Formula  Space group  System  Method  Remark  Result
AuAg₂  I4/mmm  -  OFR2  -  density of electronic states g(E) within roughly 0.2 eV on either side of the Fermi level 0.283 states/eV per atom; avg. Fermi velocity vF 11.66 10⁵ m/s
FeCo4  I4/mmm  -  r2SCAN  -  number of electrons in occupied 3d states per Fe atom 6.7; occupied Fe 3d band centre relative to EF -3.35 eV; number of electrons in occupied 3d states per Co atom 7.7; occupied Co 3d band centre relative to EF -3.19 eV
Al₉Fe₃Y₂  Cmcm  -  r2SCAN  -  electric field gradient Vzz at Y 2.46 ×10²¹ V/m²; Y-site field-gradient asymmetry parameter 0.53
CuBaGe₃  I4mm  at the lattice parameters of BaAuGe₃  HSE06  -  frequency of the lowest Γ-point optical mode (negative values denote imaginary frequencies) 88.02 1/cm
AlMgCu₂Se₄  I4̄2m  -  r2SCAN  -  density of states at the Fermi level 0.66 per eV per atom
NiAs-type chromium(II) telluride  P6₃/mmc  -  LDA  -  frequency of the lowest Γ-point optical mode (negative values denote imaginary frequencies) 127.6 1/cm
Al₂In₂N₃P  Cm  -  r2SCAN  without LO-TO splitting  ω_max(Γ) 686 1/cm
KCuAlF6  Pnma  -  r2SCAN and HSE06  -  ωLO,max 715 1/cm